Calculated properties

HSE06+BSE predicts that BaCa2I6 [P-31m] has a binding energy of the lowest Q = 0 exciton of 0.699 eV and a n at 589 nm including e–h interaction of 2.102.
r2SCAN with HSE06 band edges gives Zn on an a-Al2O3 substrate (remark: a learned potential made the glass; doubtful) a Schottky barrier Φp of 4.47 eV.
vdW-DF predicts that Ti4C2GeSn [P-6m2] (remark: doubtful: it includes the strain energy of another functional's geometry) has a ΔHf of -0.76 eV/atom.
r2SCAN meta-GGA predicts that GdOs2Si2 [I4/mmm] has a log-log slope of magnetic moment versus volume of 0.04 and a bulk modulus B of 171 GPa.